r²SCAN run on Dy₃Co₂Ge₄ (C2/m, #12) finished: shear modulus of elasticity = 61.1 GPa, modulus of elasticity in tension = 152 GPa, Poisson's ratio (μ) = 0.25, mass per unit volume = 8.87 g/cm3, modulus of hydrostatic compression = 99.7 GPa, A_U = 0.52
r²SCAN run on RhZn₂Ga (P2₁/m, #11) finished: shear modulus of elasticity = 51.0 GPa, modulus of elasticity in tension = 136 GPa, Poisson's ratio (μ) = 0.33, mass per unit volume = 8.99 g/cm3, modulus of hydrostatic compression = 136 GPa, A_U = 0.51
r²SCAN run on Ca2Ni7 (R-3m) finished: shear modulus of elasticity = 58.9 GPa, modulus of elasticity in tension = 152 GPa, Poisson's ratio (μ) = 0.29, mass per unit volume = 6.51 g/cm3, modulus of hydrostatic compression = 122 GPa, A_U = 0.13
r²SCAN run on Sr₃Pd₂Sn₇ (Cmmm, #65) finished: shear modulus of elasticity = 25.2 GPa, modulus of elasticity in tension = 65.7 GPa, Poisson's ratio (μ) = 0.30, mass per unit volume = 6.68 g/cm3, modulus of hydrostatic compression = 55.2 GPa, A_U = 0.11
r²SCAN+rVV10 run on SrI2 (Pbca) finished: shear modulus of elasticity = 10 GPa, modulus of elasticity in tension = 26 GPa
r²SCAN+U run on K2Cr3Cl2F6 (P21/c) finished: shear modulus of elasticity = 16.8 GPa, modulus of elasticity in tension = 44.2 GPa, Poisson's ratio (μ) = 0.31, mass per unit volume = 3.03 g/cm3, modulus of hydrostatic compression = 37.7 GPa, A_U = 1.8
r²SCAN run on CeRu₄Sn₆ (I4̄2m, #121) finished: shear modulus of elasticity = 67.2 GPa, modulus of elasticity in tension = 171 GPa, Poisson's ratio (μ) = 0.27, mass per unit volume = 8.96 g/cm3, modulus of hydrostatic compression = 126 GPa, A_U = 0.10
r²SCAN run on Nd₂Mn₃Cu₉P₇ (P6̄, #174) finished: shear modulus of elasticity = 59.2 GPa, modulus of elasticity in tension = 152 GPa, Poisson's ratio (μ) = 0.28, mass per unit volume = 6.77 g/cm3, modulus of hydrostatic compression = 116 GPa, A_U = 0.05
r²SCAN run on yttrium aluminium monoclinic (Y₄Al₂O₉) finished: shear modulus of elasticity = 70.1 GPa, modulus of elasticity in tension = 181 GPa, Poisson's ratio (μ) = 0.29, mass per unit volume = 4.51 g/cm3, modulus of hydrostatic compression = 143 GPa, A_U = 0.07 [experiment: density = 4.497 g/cm³ (ceramic, 99.5% dense, spark plasma sintered at 1800 C, Archimedes)]
r²SCAN+rVV10 run on InSiPS (Pmn2₁, #31) finished: shear modulus of elasticity = 32 GPa, modulus of elasticity in tension = 77 GPa
r²SCAN+U run on GaV₂O₅ (P1̄, #2) finished: shear modulus of elasticity = 91 GPa, modulus of elasticity in tension = 239 GPa
r²SCAN+rVV10 run on ZnN2F2 (P-3m1) finished: shear modulus of elasticity = 9.8 GPa, modulus of elasticity in tension = 26.5 GPa, Poisson's ratio (μ) = 0.35, mass per unit volume = 3.21 g/cm3, modulus of hydrostatic compression = 21.1 GPa, A_U = 16